Calculated properties

r²SCAN predicts that silver niobium fluoride (Ag6NbF12) (No. 148) has a net moment of 1.00 μB/formula unit.
r2SCAN+U predicts that Ba3Sr5Cu5Co3O24 (No. 1) has a net magnetic moment of 0.00 μB/formula unit.
r2SCAN+rVV10 predicts that yttrium thorium carbide (Y2Th6C) (No. 139) has a total spin moment of 0.00 μB/formula unit.
r2SCAN+rVV10 gives Na2TeI6 (No. 14) a magnetic moment of 0.00 μB/formula unit.
mBEEF predicts that GdIn (R-3m) (remark: another spin order may be lower) has a net moment of 7.47 μB per formula unit.
r²SCAN gives CaNi2Ge2 (I4/mmm) a magnetic moment per formula unit of 0.00 μB.
r2SCAN+U predicts that cesium manganese iron fluoride (CsMnFeF6) (No. 74) has a net moment of 0.00 μB per formula unit.
r²SCAN predicts that lanthanum tantalum oxide (LaTa4O12) (No. 229) has a magnetic moment of 0.99 μB/formula unit.
r²SCAN predicts that strontium bismuth oxide (SrBi2O6) (No. 162) has a net moment of 0.00 μB/formula unit.
r2SCAN+rVV10 gives Sm3Hf(HO2)(SeO4)4(OH)4·3H2O (No. 1) (remark: 4f moments left out) a magnetic moment of 0.00 μB per formula unit.
r²SCAN predicts that FeGa2Se4 (P-42m) has a magnetic moment per formula unit of 0.00 μB.
r2SCAN+rVV10 gives cesium yttrium telluride (CsYTe4) (No. 124) a net magnetic moment per formula unit of 0.00 μB.
r²SCAN gives NaSiC2 (No. 164) a net magnetic moment of 0.00 μB per formula unit.
GGA-PBEsol gives Ni2NF (No. 160) (remark: another spin order may be lower) a total spin moment per formula unit of 0.58 μB.
GGA-PBE predicts that MgS2O7 (C2) has a net moment of 0.00 μB per formula unit.
r2SCAN+U+rVV10 predicts that Cu4Ge3SiO12 (No. 25) has a total spin moment of 0.00 μB per formula unit.
r²SCAN gives Sc2Sn intermetallic (No. 63) a total magnetic moment per formula unit of 0.2 μB.
r2SCAN+U predicts that Sr4Fe3O10 (I4/mmm) has a total spin moment of 12.00 μB/formula unit.
r²SCAN predicts that Ti6MnIr5 intermetallic (No. 65) has a net magnetic moment of 0.00 μB per formula unit.
r²SCAN predicts that Th2Pt3CuAl4 intermetallic (No. 115) has a magnetic moment per formula unit of 0.3 μB.
revPBE predicts that MnCoIn2 intermetallic (No. 123) (remark: another spin order may be lower) has a net moment of 4.04 μB per formula unit.
r2SCAN+rVV10 gives calcium iridium fluoride (CaIrF6) (No. 148) (remark: the magnetic order is undecided) a net moment of 1.00 μB per formula unit.
r²SCAN predicts that scandium bismuth oxide (Sc2BiO) (No. 129) has a magnetic moment per formula unit of 0.00 μB.
r²SCAN gives lithium iron oxide (Li4Fe3O6) (No. 1) a total spin moment of 0.00 μB per formula unit.
r²SCAN predicts that Li2OsPt intermetallic (No. 187) has a magnetic moment per formula unit of 0.00 μB.
r2SCANh predicts that Cu11MnSiO4(PO4)3 (No. 1) has a net moment of 0.00 μB per formula unit.
r²SCAN predicts that W3Fe (Cmmm) has a total magnetic moment of 0.00 μB per formula unit.
r²SCAN predicts that gadolinium scandium uranium oxide (GdScUO6) (No. 59) has a magnetic moment of 0.00 μB per formula unit.
PBEsol+SOC gives Sc2MnAg intermetallic (No. 123) a magnetic moment of 0.93 μB/formula unit.
r2SCAN+U predicts that KMn(HSO4)(SO4)·2H2O (No. 1) has a magnetic moment of 5.00 μB/formula unit.
r2SCAN+U+rVV10 gives titanium vanadium bromide (TiVBr4) (No. 10) (remark: the magnetic order is undecided) a net moment per formula unit of 1.00 μB.
r²SCAN predicts that TaFeRuSi (F-43m) has a total spin moment per formula unit of 0.00 μB.